DFT results

r2SCAN+rVV10 run on monoclinic Bi₃YS₆ (P2₁/m) finished: electron effective mass = 0.78 m_0
r²SCAN run on tetragonal Sc₂Sr₃O₅Se (P4/mmm) finished: electron effective mass = 0.65 m_0